DFT results

Compound & Space group & System & Functional & Remark & Result \\
\hline
tetragonal hafnium dihydride & - & single zinc impurity atom & DFT-r2SCAN & it replaces Hf; with a chemical potential of -0.38 eV for the replaced atom & ΔH_sol (elemental solute reference) 2.83 eV \\
tetragonal NiPRh & P4/nmm & single tin impurity atom & DFT-r2SCAN & it replaces P; with a chemical potential of -1.65 eV for the replaced atom & ΔH_sol (elemental solute reference) 0.41 eV \\
C54 titanium disilicide & - & single antimony impurity atom & DFT-r2SCAN & it replaces Si; with a chemical potential of 0.0 eV for the replaced atom & ΔH_sol (elemental solute reference) 1.10 eV \\
tetragonal titanium trialuminide & I4/mmm & single tungsten impurity atom & DFT-r2SCAN & it replaces Ti; with a chemical potential of -1.75 eV for the replaced atom & ΔH_sol (elemental solute reference) -0.90 eV \\
alpha-tin monoxide & - & dilute nitrogen on the oxygen site (N(O)) & r2SCAN+rVV10 & with a chemical potential of -2.93 eV for the replaced atom & ΔH_sol (elemental solute reference) 0.31 eV \\
tetragonal Te4Zr5 & I4/m & single manganese impurity atom & DFT-r2SCAN & it replaces Zr; with a chemical potential of -0.33 eV for the replaced atom & ΔH_sol (elemental solute reference) 0.83 eV \\
bcc calcium & - & single copper impurity atom & DFT-r2SCAN & it replaces Ca & ΔH_sol (elemental solute reference) 0.95 eV; enthalpy of dissolution per solute atom at saturation 1.20 eV; volume change of the host lattice -44.5 Å³ per solute atom \\